First-principles data

Q: What does r2SCAN+D3(BJ) give for SnZrS2Se2 [Pm]?
A: The mean spacing of the layers is 6.077 Å.

Task: estimate the PBE+D3(BJ) result for GaIn3TeSe3 [Cm].
Answer: mean spacing of the layers 8.349 Å